Sr<sub>3</sub>Ga<sub>3</sub>Ge<sub>2</sub>TaO<sub>14</sub> (space group P321, no. 150) | DFT-r2SCAN | volume 13.6 Å³ per atom
Zr2RuO6 (space group Pc) | DFT-r2SCAN | volume 11.1 Å³ per atom
TiSiO4 (space group I41/a) | PBEsol+SOC | volume 8.8 Å³ per atom
C15 Laves phase CeIr<sub>2</sub> | B3LYP | volume 19.5 Å³ per atom
PbHgZn2S4 (space group R3m) | DFT-r2SCAN | volume 24.3 Å³ per atom
Mg<sub>2</sub>PtAg (space group Cmmm, no. 65) | DFT-HSE06 | volume 16.7 Å³ per atom
Zn<sub>6</sub>S<sub>5</sub>Se (space group P31m, no. 157) | DFT-PBEsol | volume 19.7 Å³ per atom
CsMnP<sub>6</sub>O<sub>18</sub> (space group P-1, no. 2) | r2SCAN+U | volume 15.8 Å³ per atom